| Compound | Symmetry | Method | Result | measured |
|---|---|---|---|---|
| rhombohedral Mo3 S7 V1 | R3, rhombohedral | r²SCAN | density 4.65 g/cm³; energy above competing phases 89 meV/atom; cohesive energy 4.79 eV/atom | - |
| rhombohedral Cl2 Cs1 K1 | R3̄m, rhombohedral | GGA-PBE | density 2.65 g/cm³; energy above competing phases 13 meV/atom; cohesive energy 3.10 eV/atom | - |
| tetragonal Po6 Rb2 Tl1 | I4/mmm, tetragonal | r2SCAN+rVV10 | density 7.06 g/cm³; energy above competing phases 39 meV/atom; cohesive energy 2.52 eV/atom; states at Fermi level 0.34 per eV per atom | - |
| rhombohedral Br3 K6 P1 | R3̄, rhombohedral | r²SCAN | density 1.87 g/cm³; energy above competing phases 74 meV/atom; cohesive energy 2.51 eV/atom | - |
| orthorhombic Ba1 Si2 Tc4 | Cmmm, orthorhombic | GGA-PBE | density 7.23 g/cm³; cohesive energy 5.76 eV/atom; states at Fermi level 0.88 per eV per atom | - |
| orthorhombic lead metaborate | Pbcn, orthorhombic | r²SCAN | density 5.55 g/cm³; energy above competing phases 25 meV/atom; cohesive energy 6.04 eV/atom | PbB2O4 (phase not stated): density = 5.598 g/cm³ |
| hexagonal Rb1 Sb1 Zn1 | P6₃/mmc, hexagonal | r2SCAN+rVV10 | density 4.59 g/cm³; energy above competing phases -98 meV/atom; cohesive energy 2.26 eV/atom | - |
| KMn2AsS | Cmcm | r²SCAN | density 3.69 g/cm³; cohesive energy 3.57 eV/atom | - |
| cubic Pt1 Si1 Zr1 | F4̄3m, cubic | r²SCAN | density 9.17 g/cm³; energy above competing phases 94 meV/atom; cohesive energy 6.49 eV/atom | - |
| monoclinic Br8 Lu2 Sn1 | P2, monoclinic | optB86b-vdW | density 5.05 g/cm³ | - |
| antiperovskite Ba3SnO | Pm-3m | GGA-PBE | density 5.49 g/cm³; energy above competing phases -46 meV/atom; cohesive energy 3.82 eV/atom; states at Fermi level 0.04 per eV per atom | - |
| orthorhombic As1 La1 Se1 | Pnma, orthorhombic | GGA-PBE | density 6.29 g/cm³; energy above competing phases 32 meV/atom; cohesive energy 4.80 eV/atom | - |
| orthorhombic Au2 Cs1 P1 S4 | I222, orthorhombic | r2SCAN+rVV10 | density 5.31 g/cm³; energy above competing phases 40 meV/atom; cohesive energy 3.56 eV/atom | - |
| tetragonal Cs3 H5 Pd1 | P4/mbm, tetragonal | r²SCAN | density 4.04 g/cm³; energy above competing phases -2 meV/atom; cohesive energy 2.31 eV/atom | - |
| hexagonal B2 Pu1 Sc2 | P6̄m2, hexagonal | GGA-PBE | density 7.53 g/cm³; energy above competing phases 47 meV/atom; cohesive energy 5.28 eV/atom; states at Fermi level 1.28 per eV per atom | - |
| hexagonal Be1 Li1 N1 | P6̄m2, hexagonal | r2SCAN+rVV10 | density 1.45 g/cm³; energy above competing phases 316 meV/atom; cohesive energy 4.14 eV/atom | - |